HSE06 run on Ag3(SeO4)F (#215) finished: optical dielectric constant = 3.47, index of refraction = 1.86, double refraction = 0.000, reflectance in the transparent region below the gap = 0.091, electronic dipole polarizability = 14.3 Å³ per formula unit
r2SCAN run on TiPdGe (Pnma) finished: elastic tensor component C44 = 73.5 GPa, elastic tensor component C55 = 78.6 GPa, elastic tensor component C66 = 102 GPa